Compound & Symmetry & Method & Result \\
\hline
In$_5$NP$_2$As$_2$ & R3m & MACE-MPA-0 (machine-learned potential) & unit-cell volume (hexagonal axes) 763.2 Å³; number of formula units Z 3 \\
Sr$_2$SiP$_4$ & I$\bar{4}$2d & DFT-PBEsol & unit cell volume 648.2 Å³; number of atoms in the cell 28 \\
V5O6 & Fddd & DFT-r2SCAN & conventional cell volume 890.6 Å³; number of formula units Z 8 \\
Ni$_3$Si$_4$ & Pnma & DFT-r2SCAN & volume of the conventional unit cell 346.6 Å³; number of atoms in the cell 28 \\
ZnSiP$_2$ & Pna2$_1$ & HSEsol & cell volume V (Z = 4) 299.2 Å³ \\
RbCr$_2$PS & I4mm & DFT-r2SCAN & conventional cell volume (Z = 2) 224.0 Å³; volume per atom 22.40 Å³ \\
Na$_{13}$Ni$_7$O$_{20}$ & P2/m & r2SCAN+U & volume of the unit cell 398.4 Å³; number of atoms in the cell 40; volume per atom 9.960 Å³ \\
orthorhombic GeS & - & optB86b-vdW & unit cell volume 165.6 Å³; number of atoms in the cell 8; volume per atom 20.70 Å³ \\
GaAl$_4$P$_5$ & R3m & DFT-PBEsol & unit-cell volume (hexagonal axes) 611.2 Å³; number of formula units Z 3 \\
As$_2$SSe$_2$ & C2/m & r2SCAN+D3(BJ) & conventional cell volume (Z = 2) 220.1 Å³ \\
ordered ZrSe$_{0.5}$S$_{0.5}$ & Imma & DFT-PBEsol & volume of the conventional unit cell 296.4 Å³; number of atoms in the cell 16 \\
CuIn$_3$ & P6$_3$/mmc & DFT-PBE & cell volume V (8 atoms) 192.8 Å³ \\
Mn$_2$Pd$_5$O$_{12}$ & P2/m & r2SCAN+U & conventional cell volume (Z = 1) 245.3 Å³ \\
ordered Fe$_3$Ge$_{0.5}$Si$_{0.5}$ & Fm$\bar{3}$m & DFT-r2SCAN & unit cell volume 383.4 Å³; number of atoms in the cell 32 \\
TaIr2 & P6422 & DFT-r2SCAN & unit cell volume 141.0 Å³; number of atoms in the cell 9 \\
SnGeSi & P3m1 & DFT-PBEsol & unit cell volume (Z = 4) 305.3 Å³ \\
ZrSe & P6$_3$mc & DFT (LDA) & cell volume V 90.45 Å³; number of formula units Z 2 \\
ordered Hf$_{0.375}$Zr$_{0.625}$N & P3m1 & DFT-r2SCAN & unit cell volume (16 atoms) 189.7 Å³ \\
zinc-blende CdTe & F-43m & DFT-PBE & unit cell volume (Z = 4) 289.9 Å³ \\
NbGe$_2$ & P6$_2$22 & DFT-PBEsol & unit cell volume 142.6 Å³; number of formula units Z 3 \\
Pr$_2$Te$_4$O$_{11}$ & C2/c & DFT-HSE06 & unit cell volume (68 atoms) 1085 Å³ \\
TiSi & Cmmm & PET-MAD-S 1.6 (machine-learned potential) & volume of the conventional unit cell (4 atoms) 58.08 Å³ \\
Na$_2$SrNiF$_6$ & Pc & DFT-r2SCAN & volume of the conventional unit cell 259.2 Å³; number of atoms in the cell 20; volume per atom 12.96 Å³ \\
Ag & Im$\bar{3}$m & r2SCAN+D3(BJ) & volume of the unit cell (2 atoms) 34.01 Å³ \\